compound & space group & case & theory & remark & result \\
\hline
Al3TaTi2 & Cmmm, orthorhombic & - & r2SCAN & - & cell volume per atom 16.2 A^3/atom \\
a-Hf26.2Al4.1Ti3.7O66 & - & - & r2SCAN+rVV10 & a learned potential made the glass; this method failed its lab check; its conductivities tend to be low & Allen–Feldman κ at 100 K 0.395 W/m-K; Allen–Feldman κ at 150 K 0.558 W/m-K; Allen–Feldman κ at 200 K 0.686 W/m-K; Allen–Feldman κ at 250 K 0.781 W/m-K; Allen–Feldman κ at 400 K 0.939 W/m-K; Allen–Feldman κ at 500 K 0.989 W/m-K \\
Mg5Ag3 & I4/mcm & (112) surface & r2SCAN & - & workfunction 3.67 eV \\
Au3FrS2 & P-3m1, trigonal & - & PBEsol0 & - & calculated minimum direct band gap 3.781 eV \\
CCl3F & Pbca & - & r2SCAN+rVV10 & - & mh* along a 2.6 m₀; mh* (∥ b) 3.0 m₀; hole effective mass along the c axis 30 m₀ \\
Ga2NbNi9 & P4/mmm, tetragonal & - & r2SCAN & - & occupation n_4p per Ga atom 2.5; centroid of the occupied Ga 4p PDOS (EF = 0) -4.32 eV \\
Ga2K2Se3 & C2/m, monoclinic & - & HSE06 & - & calculated energy band gap 2.12 eV \\
Ga2NiRh & P4/mmm, tetragonal & - & r2SCAN & - & occupation n_3d per Ni atom 8.9; centroid of the occupied Ni 3d PDOS (EF = 0) -2.27 eV; occupation n_4d per Rh atom 8.4; centroid of the occupied Rh 4d PDOS (EF = 0) -3.15 eV; occupation n_4s per Ga atom 1.0; centroid of the occupied Ga 4s PDOS (EF = 0) -8.12 eV \\
LuO4Y & Cm, monoclinic & - & Boltzmann equation in the hybrid HSE06 & - & coherence fraction κC/κL at 300 K (HSE06, BTE) 1.11 %; anisotropy factor κ_lat(max)/κ_lat(min) at T = 300 K from the BTE with the HSE06 hybrid functional 1.40; HSE06 Boltzmann-transport lattice thermal conductivity κl along the poorest-conducting direction at 300 K 11.66 W/m-K; phonon ⟨Γ/ω⟩ at 300 K (HSE06, BTE) 1.29 %; average lattice thermal conductivity at 300 K from the Boltzmann transport equation (HSE06) 14.58 W/m-K; average lattice thermal conductivity at 300 K for a grain size of 20 nm (HSE06) 5.1 W/m-K \\
H3TeSBr3 & P1 & - & r2SCAN+rVV10 & - & cell volume per atom 23.2 A^3/atom \\
Ba2CaIr & Immm, orthorhombic & - & r2SCAN+rVV10 & - & barium 5d density of states at the Fermi energy per eV per barium atom 0.54; calcium 3d density of states at the Fermi energy per eV per calcium atom 0.23; iridium 5d density of states at the Fermi energy per eV per iridium atom 0.095 \\
CsErSe2 & R-3m, rhombohedral & - & PBEsol & - & cell volume per atom 31.3 A^3/atom \\
EuGeMg & Pnma, orthorhombic & - & r2SCAN & - & product of resistivity and electron mean free path along the least favourable axis 91.6 ×10⁻¹⁶ Ω m²; spin polarisation of the current 100 % \\
B33 TiNi & Cmcm & - & r2SCAN & - & rms vibrational amplitude of Ti in the a direction at 298 K 0.075 Å; u_rms(Ti) along b at 298 K 0.078 Å; root mean square atomic displacement (Ti, ∥ c, 298 K) 0.082 Å; rms vibrational amplitude of Ni in the a direction at 298 K 0.098 Å; u_rms(Ni) along b at 298 K 0.078 Å; root mean square atomic displacement (Ni, ∥ c, 298 K) 0.069 Å \\
C6H16N2O6 & P21, monoclinic & - & r2SCAN+rVV10 & - & ⟨q_Bader⟩(C) 0.82 e; ⟨q_Bader⟩(H) 0.31 e; ⟨q_Bader⟩(O) -1.26 e; ⟨q_Bader⟩(N) -1.18 e \\
Fe3MnZr4 & P4/mmm, tetragonal & - & r2SCAN & - & d ln μ/d ln V of the magnetic moment μ 2.31; bulk modulus under hydrostatic loading 90.6 GPa \\
EuNiSi2 & Cmcm, orthorhombic & (001) facet, slab thickness = 6.0 Å & HSE06 & not the ground state & calculated energy band gap 0.00 eV \\
Ga2GeO8SiSr & P21/c, monoclinic & - & r2SCAN & - & calculated minimum direct band gap 4.29 eV \\
GeSc6Se5 & C2/m, monoclinic & - & r2SCAN & - & reflectance at 450 nm 29 %; reflectance at 550 nm 27 %; reflectance at 633 nm 19 %; reflectance at 650 nm 19 % \\
BaGa4Mg6 & P-6m2, hexagonal & - & r2SCAN & - & optical dielectric constant (real part, 633 nm) -5.5; imaginary dielectric function ε2(633 nm) 38 \\
AgF5Sc & Immm, orthorhombic & - & r2SCAN & - & me* along c 6.9 m₀; effective electron mass in the b direction 20 m₀; electron effective mass along a 25 m₀ \\
Co3N4Ti2Y & C2/m, monoclinic & - & r2SCAN & the magnetic order is undecided & net magnetization 0.50 Bohr magnetons per atom \\
C3S8 & P-1, triclinic & under 3 GPa & PET-OMat-S+D3(BJ) (machine-learned potential) & - & lowest zone-center optical phonon frequency (negative if imaginary) 55.60 cm-1 \\
CuMg3Sn & Pmma, orthorhombic & - & r2SCAN & metallic, and in good metals electrons carry most of the heat & B/G ratio 3.09; vl 4.19 km/s; vt 1.99 km/s; average speed of sound 2.24 km/s; Debye temperature θD 244 K; κph,min 0.61 W/m-K \\